Within r²SCAN+U, monoclinic TaCrO<sub>4</sub> (space group P2/m, monoclinic) is found to have a unit cell volume (12 atoms) of 139.6 Å³ and a volume per atom of 11.63 Å³.
tetragonal Zn<sub>2</sub>Au<sub>2</sub>Sr (space group I4/mmm, tetragonal) was studied in r2SCAN meta-GGA, where its cell volume V (Z = 2) equals 213.3 Å³ and its volume per atom equals 21.33 Å³.
orthorhombic TiSi (space group Cmmm, orthorhombic) was studied in DFT (PBE), where its unit-cell volume equals 58.87 Å³ and its number of formula units Z equals 2.
orthorhombic CSiGe<sub>2</sub> (space group Pmn2<sub>1</sub>, orthorhombic) was studied in r2SCAN meta-GGA, where its unit-cell volume (8 atoms) equals 130.0 Å³.
Within rVV10, orthorhombic SiP<sub>2</sub> (space group Pnma, orthorhombic) is found to have a cell volume of 505.6 Å³ and a number of formula units Z of 8.
Within DFT (PBE), La2O2(TeO3) (space group P21) is found to have a conventional cell volume (Z = 2) of 282.9 Å³.
Within r²SCAN+rVV10, tetragonal TaAgTl<sub>2</sub>Te<sub>4</sub> (space group I-42m, tetragonal) is found to have a unit cell volume of 505.9 Å³ and a number of atoms in the cell of 16.
Within DFT-LDA, zinc-blende PbTe (space group F-43m, cubic) is found to have a unit-cell volume (8 atoms) of 365.2 Å³.
Within HSE06 hybrid DFT, orthorhombic AlCaSi (space group Imma, orthorhombic) is found to have a volume of the unit cell of 233.4 Å³ and a number of formula units Z of 4.
Within DFT (PBEsol), TaPt (space group Pmma) is found to have a cell volume V of 63.79 Å³ and a number of atoms in the cell of 4.
Within DFT (PBE), TaMg (space group Pm-3m) is found to have a volume of the conventional unit cell of 37.25 Å³ and a number of formula units Z of 1.
tetragonal Cu<sub>2</sub>VZrGe<sub>4</sub> (space group P4mm, tetragonal) was studied in PET-OMat-S (machine-learned potential), where its cell volume V equals 123.5 Å³, its number of formula units Z equals 1 and its volume per atom equals 15.44 Å³.
cubic Mg<sub>3</sub>Tm (space group Pm-3m, cubic) was studied in SevenNet-l3i5 (machine-learned potential), where its conventional cell volume equals 99.39 Å³ and its number of formula units Z equals 1.
monoclinic Cu<sub>4</sub>NiCo (space group Cm, monoclinic) was studied in r2SCAN meta-GGA, where its cell volume (Z = 2) equals 134.8 Å³.
monoclinic Ta<sub>2</sub>BiAg<sub>3</sub>Cs<sub>6</sub>Te<sub>12</sub> (space group C2/c, monoclinic) was studied in r²SCAN+rVV10, where its volume of the conventional unit cell equals 3849 Å³, its number of atoms in the cell equals 96 and its volume per atom equals 40.09 Å³.
C16H16ClNO2S (space group P-1) was studied in r²SCAN+rVV10, where its unit-cell volume (Z = 2) equals 720.0 Å³ and its volume per atom equals 9.730 Å³.
Within r²SCAN+rVV10, orthorhombic Sc<sub>3</sub>GeS<sub>2</sub> (space group Immm, orthorhombic) is found to have a cell volume (Z = 2) of 223.9 Å³.
monoclinic Na<sub>4</sub>K<sub>2</sub>Cs<sub>2</sub>TeSe<sub>3</sub> (space group Pm, monoclinic) was studied in MACE-MPA-0 (machine-learned potential), where its unit cell volume equals 405.9 Å³, its number of formula units Z equals 1 and its volume per atom equals 33.83 Å³.
Within r2SCAN meta-GGA, tetragonal AgRbC<sub>2</sub> (space group P4/mmm, tetragonal) is found to have a cell volume (4 atoms) of 107.0 Å³.
Within GFN1-xTB (tight binding), skippenite (Bi2Se2Te) (space group R-3m) is found to have a unit-cell volume (hexagonal axes) of 409.5 Å³ and a number of atoms in the cell of 15.
Within DFT (PBEsol), monoclinic Zn<sub>2</sub>SnCdO<sub>4</sub> (space group P2/m, monoclinic) is found to have a cell volume of 95.63 Å³ and a number of atoms in the cell of 8.
La3YLu2Se3S3 (space group Cm) was studied in r²SCAN+SOC, where its unit-cell volume (Z = 2) equals 576.4 Å³ and its volume per atom equals 24.02 Å³.
Within PBE+U, NiPS3 (space group C2/m) is found to have a unit cell volume (20 atoms) of 452.2 Å³.
orthorhombic In<sub>4</sub>AgNi<sub>6</sub>Pd (space group Pmm2, orthorhombic) was studied in PET-OMAD-S (machine-learned potential), where its unit cell volume equals 194.0 Å³ and its number of atoms in the cell equals 12.
monoclinic Cu<sub>2</sub>Ir (space group C2/m, monoclinic) was studied in r2SCAN meta-GGA, where its unit-cell volume (Z = 4) equals 150.6 Å³.
Within DFT (PBEsol), cubic Cd<sub>2</sub>AgAu (space group Fm-3m, cubic) is found to have a volume of the conventional unit cell of 291.5 Å³ and a number of formula units Z of 4.
Within r2SCAN meta-GGA, cubic CdZr<sub>3</sub>C (space group Pm-3m, cubic) is found to have a volume of the conventional unit cell (Z = 1) of 95.10 Å³.
trigonal ZnTa<sub>2</sub>S<sub>4</sub> (space group P-3m1, trigonal) was studied in r²SCAN+rVV10, where its unit-cell volume (Z = 1) equals 121.2 Å³.
Within r2SCAN meta-GGA, orthorhombic AgF<sub>2</sub> (space group Cmce, orthorhombic) is found to have a unit cell volume (12 atoms) of 167.4 Å³ and a volume per atom of 13.95 Å³.
cubic TlLa<sub>3</sub>C (space group Pm-3m, cubic) was studied in rev-vdW-DF2, where its unit cell volume equals 144.2 Å³ and its number of atoms in the cell equals 5.
Within r²SCAN+rVV10, hexagonal TbBr<sub>3</sub> (space group P6<sub>3</sub>/mmc, hexagonal) is found to have a conventional cell volume of 300.7 Å³, a number of formula units Z of 2 and a volume per atom of 37.59 Å³.
Sr5Ga9 (space group Cmcm) was studied in r2SCAN meta-GGA, where its cell volume V equals 1366 Å³ and its number of atoms in the cell equals 56.